crystal, space group, system, functional, cutoff frequency for 50% of the phonon heat transport [cm^-1], cutoff frequency for 90% of the phonon heat transport [cm^-1]
GaAlSbAs, R3m, at 600 K, r2SCAN+rVV10, 50, 98